DFT results

Within HSEsol, SnCu$_2$MnTe$_3$Se (Cm) is found to have a net magnetization of 0.62 μ_B/atom.
ZnPtPdLa (R3m) was studied in r2SCAN, where its mean La Bader volume equals 21.6 Å3, its mean Pd Bader volume equals 21.6 Å3, its mean Pt Bader volume equals 24.8 Å3 and its mean Zn Bader volume equals 14.3 Å3.
Within PBEsol, Al$_3$GaN$_3$P (Amm2) is found to have a volume of 12.7 Å3/atom.
the LaRu$_2$/AlN(0001) metal-semiconductor junction was studied in r2SCAN, where its γ$_{int}$ equals 1.06 J/m^2.
NiNa$_2$Cl$_5$ (P2$_1$/m) was studied in r²SCAN+U+rVV10, where its electron effective mass for density of states calculations equals 4.2 m_e, its conduction-band effective DOS at room temperature equals 2.2e+20 cm⁻³, its energy offset of the next same-spin conduction band equals 0.43 eV, its hole mass equals 8.3 m_e, its m*$_{DOS}$,h equals 14 m_e and its N$_v$ at room temperature equals 1.4e+21 cm⁻³.
Within r2SCAN, Li$_2$O (dilithium oxide) (P6$_3$/mmc) is found to have a ΔH$_f$ of -1.79 eV atom⁻¹. In the lab, Li2O (fluorite type, Fm-3m) shows a formation enthalpy of -2.058 eV/atom (298 K).
PdLa$_2$Te$_3$ (Pnma) was studied in r²SCAN+rVV10, where its mean La Bader volume equals 22.9 Å3, its mean Pd Bader volume equals 22.9 Å3 and its mean Te Bader volume equals 35.7 Å3.
Within r²SCAN+rVV10, Rb4CrNp3S8 (R-3m) is found to have a centroid of the occupied Np 5f PDOS (E$_F$ = 0) of -0.90 eV, a S 3p PDOS per atom integrated over occupied states of 4.8 and a centroid of the occupied S 3p PDOS (E$_F$ = 0) of -3.37 eV.
In$_2$ZnLa$_3$ (P4/mmm) (+2.25% biaxial strain in the (001) plane, other dimensions held) was studied in r2SCAN, where its min. optical phonon freq. at Γ (imag. as negative) equals 55.11 cm^-1.
Within r²SCAN-L, a neutral vacancy on the sulfur sublattice (V_S) (next to 2 Ti and 1 W) in orthorhombic Ti2WMoS8 (Pmm2) (24-atom cell) is found to have a DOS within ~0.4 eV of E$_F$ of 0.449 states/eV per atom.
Within r²SCAN+SOC, CsPbRhF6 (Imma) is found to have a spin splitting of the valence band of 0.00 meV, a spin-splitting coefficient α$_{VB}$ of 0.00 eV Å, a SOC-induced conduction-band spin splitting of 0.00 meV and a SOC-induced spin-splitting parameter α (conduction band) of 0.00 eV Å.
Within Boltzmann equation in r²SCAN, karrooite (magnesium dititanate) is found to have a coherence fraction κ$_C$/(κ$_P$ + κ$_C$) at room temperature from r2SCAN BTE calculations of 7.20 %, an anisotropy factor κ$_{lat}$(max)/κ$_{lat}$(min) at room temperature from the BTE with the r2SCAN meta-GGA of 1.18, a lattice thermal conductivity along the least conductive direction at room temperature (BTE, r2SCAN) of 9.21 W/m·K, a r2SCAN Boltzmann-equation mean phonon linewidth relative to frequency at room temperature of 2.88 %, an average lattice thermal conductivity at room temperature from the Boltzmann transport equation with r2SCAN of 9.89 W/m·K and a r²SCAN κ$_l$,avg at room temperature and grain size d = 20 nm of 3.81 W/m·K.
AcNaK$_2$Br$_6$ (P2$_1$/c) was studied in r²SCAN+rVV10, where its absolute value of the nuclear quadrupole coupling constant of sodium equals 0.379 MHz, its highest pure quadrupole resonance frequency of sodium equals 0.199 MHz, its V$_{zz}$(Ac) equals -2.99 ×10²¹ V/m² and its η$_Q$(Ac) equals 0.43.
Within PBEsol, Sn$_2$IrLi (Cmcm) is found to have a ΔH$_f$ of -0.35 eV atom⁻¹.
Within r2SCAN, AlGa$_2$Pt$_4$Ca (R$\bar{3}$m) is found to have an absolute value of the nuclear quadrupole coupling constant of gallium of 45.9 MHz, a highest pure quadrupole resonance frequency of gallium of 22.9 MHz, a V$_{zz}$(Al) of -0.89 ×10²¹ V/m², a η$_Q$(Al) of 0.00, an absolute value of the nuclear quadrupole coupling constant of aluminum of 3.17 MHz and a highest pure quadrupole resonance frequency of aluminum of 0.951 MHz.
CuIrRuNb (Pmmm) (-1.2% biaxial strain in the (001) plane) was studied in vdW-DF, where its volume equals 14.8 Å3/atom.
In$_3$S$_4$ (Fd$\bar{3}$m) was studied in PBEsol with the coupling to phonons, where its electronic heat capacity coefficient γ$_{el}$ equals 12.28 mJ/(mol K²).
Within PBEsol, Ag$_2$SrS$_2$ (I4$_1$/amd) is found to have a theoretical min. direct gap of 1.876 eV.
Pt$_3$Rh$_2$Ta$_3$ (Immm) was studied in r2SCAN (remark: metallic, and in good metals electrons carry most of the heat), where its Pugh's ratio B/G equals 2.33, its v$_l$ equals 4.83 km s⁻¹, its transverse elastic wave velocity v$_t$ equals 2.52 km s⁻¹, its average acoustic velocity equals 2.82 km s⁻¹, its Debye temperature equals 336 K and its κ$_{min}$ equals 0.88 W/m·K.
Within r2SCAN, ZrHf$_2$ScN$_4$ (P2/m) is found to have a C$_{11}$ of 482 GPa, a C$_{12}$ of 132 GPa, a C$_{13}$ of 154 GPa, a C$_{22}$ of 491 GPa, a C$_{23}$ of 156 GPa and a C$_{33}$ of 464 GPa.
Pb$_6$Se$_5$ (C2/m) was studied in r²SCAN+rVV10, where its net magnetization equals 0.00 μ_B/atom.
Ti6BN3 (P21/m) was studied in r2SCAN, where its unscreened plasma frequency equals 2.15 eV, its r.m.s. Fermi speed equals 2.01 ×10⁵ m/s, its product of electrical resistivity ρ and carrier mean free path λ equals 23.7 ×10⁻¹⁶ Ω m², its ħω_p,min equals 1.37 eV, its maximum plasma frequency equals 3.03 eV and its best-axis ρλ equals 13.1 ×10⁻¹⁶ Ω m².
Ta3NbC4 (Fmm2) was studied in HSE06, where its volume equals 11.4 Å3/atom.
Within r²SCAN+U, Ti$_4$O$_7$ (tetratitanium heptaoxide) (P1) is found to have a m$_e$* at 32° from b of 2.6 m_e, an effective electron mass at 23° to the ab-plane normal of 6.5 m_e and a conduction-band effective mass 32° off the bc-plane normal of 14 m_e.
TiOBr (titanium(III) oxybromide) (Pmmn) (at 300 K) was studied in r²SCAN+U+rVV10, where its intragrain lattice thermal conductivity along a for a grain size of 100 nm equals 7.7 W/m·K, its lattice thermal conductivity along the b axis within a single 100 nm grain equals 11 W/m·K and its lattice thermal conductivity along the c axis within a single 100 nm grain equals 0.62 W/m·K.
Within r²SCAN+rVV10, C$_{13}$H$_{12}$Cl$_3$N$_3$Zn (P$\bar{1}$) is found to have a minimum Zn–Cl interatomic distance of 2.22 Å.
Within r2SCAN, Ti$_2$GeC MAX phase (P6$_3$/mmc) is found to have an elastic shear modulus of 114.3 GPa and an elastic modulus (E) of 279 GPa.
AlZnCuRu (Pmmm) was studied in r2SCAN, where its D(E$_F$) equals 0.31 per eV per atom.
magnesium metasilicate post-perovskite was studied in r2SCAN, where its lattice parameter along the a axis equals 2.685 Å, its b-axis lattice constant equals 9.093 Å and its c lattice constant equals 6.656 Å.
A two-dimensional structure of Sn$_2$CaO$_3$ (Pnma) (2 layers) was studied in rVV10, where its valence band maximum below the vacuum level equals 5.01 eV.
linarite (PbCuSO$_6$H$_2$) was studied in r²SCAN+rVV10, where its C$_{46}$ equals 0.0 GPa.
Within r²SCAN+U, UGa$_2$PbI$_8$ (P2/m) is found to have a distance to the convex hull of 120 meV/atom and a theoretical density of 5.01 g/cc.